Simulation summary

Crystal & Symmetry & Theory & Remark & Result \\
\hline
In$_{2}$Ag$_{5}$La & R$\bar{3}$m, rhombohedral & r2SCAN & - & magnetic moment 0.00 μB per formula unit \\
Rh$_{3}$Ni$_{3}$MgP$_{4}$ & P$\bar{6}$m2, hexagonal & r2SCAN & - & total spin moment 0.00 μB per formula unit \\
CsGe & P$\bar{4}$3n, cubic & r2SCAN & - & net magnetic moment 0.00 μB per formula unit \\
Co$_{2}$MnB$_{4}$ & Immm, orthorhombic & r2SCAN & - & total magnetic moment per formula unit 0.00 μB \\
SnTh$_{3}$C & Pm$\bar{3}$m, cubic & r2SCAN & - & total spin moment per formula unit 0.00 μB \\
T2-Al$_{2}$MgC$_{2}$ & - & r2SCANh & - & net moment 0.00 μB/formula unit \\
RuBiO$_{4}$ & Cmcm, orthorhombic & r2SCAN & - & total spin moment 0.00 μB per formula unit \\
monoclinic chromium(II) sulfide & - & LDA & in its own antiferromagnetic order & magnetic moment 0.00 μB per formula unit \\
cubic Laves phase V$_{2}$Hf & - & vdW-DF2 & - & total magnetic moment 0.00 μB/formula unit \\
InNiAsO$_{6}$ & P4$_{2}$nm, tetragonal & r2SCAN+rVV10 & - & net moment 0.00 μB/formula unit \\
Pd$_{8}$Ca$_{7}$GeTe$_{8}$O$_{48}$ & P3, trigonal & r2SCAN & - & magnetic moment 0.00 μB per formula unit \\
Ga$_{2}$NiRh$_{3}$ & P$\bar{3}$m1, trigonal & MN15-L & - & magnetic moment 1.75 μB per formula unit \\
Sr3Zn2As2S2 & R-3m & r2SCAN+rVV10 & - & total spin moment per formula unit 0.00 μB \\
CrLa3S7Zn & P63, no. 173 & r2SCAN & - & total spin moment 0.00 μB per formula unit \\
CuSrGe & P$\bar{6}$m2, hexagonal & r2SCAN & - & M$_{tot}$ per f.u. 0.00 μB \\
TcAl$_{6}$CdAg$_{8}$F$_{32}$ & P$\bar{1}$, triclinic & r2SCAN & the magnetic order is undecided & magnetic moment 3.00 μB per formula unit \\
BaCr2P2 & I4/mmm & r2SCAN & - & magnetic moment 0.00 μB/formula unit \\
GaZnMn & P6$_{3}$/mmc, hexagonal & r2SCAN+rVV10 & - & magnetic moment 0.00 μB per formula unit \\
W$_{3}$Zn$_{2}$O$_{8}$ & P2$_{1}$3, cubic & r2SCAN+U & - & magnetic moment per formula unit 0.00 μB \\
HgGe$_{6}$SiSb$_{2}$ & I$\bar{4}$m2, tetragonal & r2SCAN & - & total spin moment 0.00 μB per formula unit \\
Sr3IrO6 & P21/c & r2SCAN & - & net moment 0.00 μB/formula unit \\
NiCaO$_{2}$ & Cmcm, orthorhombic & LDA & - & total spin moment per formula unit 0.41 μB \\
RhFe$_{4}$La$_{2}$B$_{4}$ & Fmmm, orthorhombic & PBEsol & another spin order may be lower & net magnetic moment 2.66 μB/formula unit \\
RhFe$_{2}$Sc$_{3}$Ge$_{3}$ & Amm2, orthorhombic & r2SCAN & - & magnetic moment 0.00 μB per formula unit \\